DFT results

- Ba3SSe2 (space group P-3m1, trigonal): DFT (r2SCAN) conventional cell volume (Z = 1) 212.7 Å³
- BaCdS2 (space group Pnma, orthorhombic): r2SCAN+rVV10 unit cell volume 421.1 Å³, number of formula units Z 4
- Mn4CN (space group P4122, tetragonal): r2SCAN+rVV10 unit cell volume (Z = 4) 267.6 Å³
- LuScOs4 (space group P63mc, hexagonal): DFT (PBE) cell volume 204.3 Å³, number of formula units Z 2
- ZnRhP2 (space group R3m, rhombohedral): DFT (PBEsol) unit cell volume (hexagonal axes, 12 atoms) 220.6 Å³, volume per atom 18.38 Å³
- GaAl2As3 (space group Cmcm): PET-MAD-S 1.6 (machine-learned potential) unit cell volume (24 atoms) 530.0 Å³
- TiV5Cr2 (space group I4/mmm, tetragonal): r2SCAN+rVV10 unit cell volume 207.8 Å³, number of atoms in the cell 16
- Hf4MnPd3 (space group P4/mmm, tetragonal): r2SCAN+rVV10 unit-cell volume (8 atoms) 137.7 Å³
- stannite Cu2CdSnSe4 (space group I-42m): SevenNet-l3i5 (machine-learned potential) volume of the unit cell 406.0 Å³, number of formula units Z 2
- SrLaAg2Sb2 (space group P-3m1, trigonal): DFT (PBEsol) cell volume 160.4 Å³, number of formula units Z 1
- Sn3HgSeTe3 (space group Amm2, orthorhombic): DFT (PBEsol) unit-cell volume (Z = 2) 472.3 Å³
- Ta3In (space group P4/mmm): SOGGA cell volume V 72.97 Å³, number of formula units Z 1
- ScHfIr2 (space group Cmmm, orthorhombic): DFT (PBEsol) unit cell volume 133.3 Å³, number of formula units Z 2
- Co2TiSnO6 (space group R3): DFT (PBEsol) volume of the unit cell (hexagonal axes) 317.4 Å³, number of formula units Z 3
- TaNbCo6Al4 (space group I4/mmm, tetragonal): PET-OMat-S (machine-learned potential) volume of the conventional unit cell 298.8 Å³, number of atoms in the cell 24
- Na4Ag2Se3 (space group Immm): hybrid DFT (HSE06) cell volume V (Z = 2) 487.8 Å³, volume per atom 27.10 Å³
- La2MnAlO6 (space group P4/mmm, tetragonal): DFT (PBEsol) unit-cell volume 110.5 Å³, number of formula units Z 1
- MoAsI (space group Pnma): PBE+D3(BJ) unit-cell volume (Z = 4) 267.0 Å³
- KNaZnO2 (space group C2/c): SevenNet-0 (machine-learned potential) volume of the unit cell (20 atoms) 315.4 Å³, volume per atom 15.77 Å³
- Y3Sc2AlN6 (space group P2/m, monoclinic): DFT (r2SCAN) unit cell volume (12 atoms) 153.9 Å³
- NiPtAg4Cu10 (space group Pm, monoclinic): SevenNet-l3i5 (machine-learned potential) cell volume (Z = 1) 219.9 Å³
- BiGeS4 (space group P-1, triclinic): r2SCAN+rVV10 cell volume V 657.1 Å³, number of formula units Z 4
- Bi2SnSe4 (space group R-3m, rhombohedral): r2SCAN+rVV10 unit-cell volume (hexagonal axes, 21 atoms) 597.2 Å³
- Mn3Fe3Sb2P (space group P-6, hexagonal): DFT (PBEsol) (remark: doubtful: it relaxed to a cell whose proportions differ from the given one's by over 8%) unit cell volume (9 atoms) 124.1 Å³, volume per atom 13.78 Å³
- AuIF6 (space group Immm, orthorhombic): vdW-DF3-opt2 volume of the conventional unit cell (Z = 2) 347.1 Å³
- MoPd3Si5 (space group P3m1, trigonal): PET-OMat-S (machine-learned potential) unit-cell volume 147.3 Å³, number of formula units Z 1, volume per atom 16.36 Å³
- VTaC2 (space group P4/mmm, tetragonal): DFT (r2SCAN) cell volume V (4 atoms) 40.87 Å³
- Li2IrMoO6 (space group R3, rhombohedral): DFT (PBEsol) cell volume (hexagonal axes) 298.2 Å³, number of formula units Z 3
- Tl2ClBr (space group Fd-3m, cubic): DFT (PBEsol) volume of the conventional unit cell 2125 Å³, number of formula units Z 16
- LuCu3S3 (space group R-3, rhombohedral): DFT (PBE) unit cell volume (hexagonal axes) 726.6 Å³, number of atoms in the cell 42, volume per atom 17.30 Å³
- TiCoGa5 (space group P4/mmm, tetragonal): DFT (r2SCAN) unit-cell volume (Z = 1) 104.4 Å³
- Na3InV2O8 (space group C2/m, monoclinic): DFT (r2SCAN) unit cell volume (Z = 2) 370.2 Å³, volume per atom 13.22 Å³